| Formula | Symmetry | Functional | Total DOS at the Fermi energy calculated with SOC [per eV per atom] |
|---|---|---|---|
| Zn3AuIr2Zr3 | P-62m | r2SCAN | 0.49 |
| Zn4PtPd3 | Pmmm | r2SCAN | 0.28 |
| GaPt8Sr3 | R3m | r2SCAN | 0.38 |
| Au3Zr2Mg | P4/mmm | r2SCAN | 0.55 |